Calculations on Y$_{2}$Zn$_{3}$Ge$_{4}$ [Cmce] with r2SCAN meta-GGA yield a bare Drude plasma energy of 4.38 eV, a lowest unscreened intraband plasma energy over electric-field directions of 2.78 eV, a lowest plasmon energy of 15.06 eV, a −ε$_{1}$/ε$_{2}$ at 633 nm of 0.06, a solar absorptance at zero transmittance of 37 % and a T$_{vis}$ of a 10 nm film of 18 %.